Computed values

[r²SCAN] WOs₃B₈ (P6₃/mmc, hexagonal): r2SCAN electron-phonon resistivity at 300 K in the lowest-resistivity direction = 5.02 uOhm cm, ρ_max/ρ_min over crystal directions in r2SCAN = 4.78, r2SCAN electron-phonon resistivity at 77 K in the Ziman approximation = 1.15 uOhm cm, temperature coefficient of the phonon-limited resistivity at 300 K = 0.429 % per K, r2SCAN Drude scattering time τ at 300 K = 21.3 fs, unscreened plasma frequency ωp from the r²SCAN functional = 4.65 eV